Simulation summary

formula & symmetry & theory & remark & result \\
\hline
CaCu₅ & #191 & PET-OMAD-S (machine-learned potential) & - & conventional cell volume (Z = 1) 86.90 Å³; volume per atom 14.48 Å³ \\
CoCu₃ & #65 & DFT-PBEsol & - & conventional cell volume 89.23 Å³; number of atoms in the cell 8 \\
ordered BiSb₁.₅P₁.₅ & #2 & r2SCAN+rVV10 & - & conventional cell volume 1786 Å³; number of atoms in the cell 64 \\
CaO₆SnW & #149 & DFT-PBEsol & - & conventional cell volume (9 atoms) 119.7 Å³; volume per atom 13.30 Å³ \\
chalcopyrite As₂BeGe & - & r2SCAN+rVV10 & - & conventional cell volume (16 atoms) 313.4 Å³ \\
double perovskite Cs₂F₆InK & - & DFT-PBEsol & - & conventional cell volume 784.4 Å³; number of formula units Z 4; volume per atom 19.61 Å³ \\
GeVZr & #129 & HSE12s & - & conventional cell volume 99.77 Å³; number of atoms in the cell 6; volume per atom 16.63 Å³ \\
CaCsRbSe₄Th & #10 & DFT-PBEsol & - & conventional cell volume (Z = 1) 260.0 Å³ \\
MnNi₆Zn & #187 & PET-OMat-S (machine-learned potential) & - & conventional cell volume 90.51 Å³; number of formula units Z 1 \\
Na₃O₈P₂Y & #12 & SevenNet-0+D3(BJ) (machine-learned potential) & - & conventional cell volume 347.1 Å³; number of atoms in the cell 28; volume per atom 12.40 Å³ \\
GeO₄Tc & #65 & DFT-r2SCAN & - & conventional cell volume 122.6 Å³; number of atoms in the cell 12 \\
AgCu₅ & #189 & DFT-r2SCAN & - & conventional cell volume 74.88 Å³; number of formula units Z 1 \\
wurtzite ZnSe & P63mc & PET-MAD-S 1.6 (machine-learned potential) & - & conventional cell volume (Z = 2) 91.14 Å³; volume per atom 22.78 Å³ \\
Co₆InNi & #123 & DFT (LDA) & - & conventional cell volume (8 atoms) 88.39 Å³; volume per atom 11.05 Å³ \\
Fe₃La₄O₁₂ & #5 & r2SCAN+U & - & conventional cell volume (38 atoms) 524.8 Å³ \\
Al₂As₂CdO₂Zn & #4 & DFT-HSE06 & - & conventional cell volume 282.5 Å³; number of formula units Z 2 \\
PbS₂Sn & #11 & r2SCAN+rVV10 & - & conventional cell volume (Z = 2) 202.7 Å³; volume per atom 25.34 Å³ \\
BaFe₃O₄ & #65 & DFT-PBEsol & - & conventional cell volume (16 atoms) 233.7 Å³; volume per atom 14.61 Å³ \\
GaInS₆Sc₂ & #146 & DFT-r2SCAN & - & conventional cell volume (hexagonal axes) 626.0 Å³; number of formula units Z 3 \\
Mo₅NbTi₂ & #139 & PET-OMAD-S (machine-learned potential) & - & conventional cell volume 248.1 Å³; number of formula units Z 2; volume per atom 15.50 Å³ \\
MgOs₂Si₂ & #139 & r2SCAN+rVV10 & - & conventional cell volume 157.9 Å³; number of atoms in the cell 10; volume per atom 15.79 Å³ \\
Zn2Sn2As3Sb & C2 & DFT-PBEsol & - & conventional cell volume 422.9 Å³; number of atoms in the cell 16 \\
Cd₃Cr₈InS₁₆ & #160 & DFT-r2SCAN & - & conventional cell volume (hexagonal axes) 1642 Å³; number of formula units Z 3 \\
tetragonal O₃SrZr & #140 & rigid-ion Morse (force field) & - & conventional cell volume (Z = 4) 282.4 Å³ \\
O₃PbSn & #167 & rev-vdW-DF2 & - & conventional cell volume (hexagonal axes) 412.9 Å³; number of atoms in the cell 30 \\
ordered AlAs₀.₅Sb₀.₅ & #160 & PET-OMAD-S (machine-learned potential) & - & conventional cell volume (hexagonal axes) 311.2 Å³; number of atoms in the cell 12; volume per atom 25.93 Å³ \\
FHO & #19 & rVV10 & doubtful: two programs disagree under rVV10 & conventional cell volume 111.2 Å³; number of atoms in the cell 12; volume per atom 9.270 Å³ \\
low-temperature orthorhombic CuLa₂O₄ & - & r2SCAN+U+rVV10 & - & conventional cell volume (Z = 4) 378.3 Å³ \\
ordered Ta₀.₅Nb₀.₅N & #40 & DFT-PBE & - & conventional cell volume 350.0 Å³; number of atoms in the cell 32; volume per atom 10.94 Å³ \\
Al₃O₂SSc₉ & #164 & vdW-DF3-opt1 & - & conventional cell volume 267.3 Å³; number of formula units Z 1; volume per atom 17.82 Å³ \\
CuPdSb₂ & #164 & DFT (LDA) & - & conventional cell volume 76.41 Å³; number of formula units Z 1 \\
Am3NbO7 & P-1 & DFT-r2SCAN & - & conventional cell volume 312.4 Å³; number of atoms in the cell 22 \\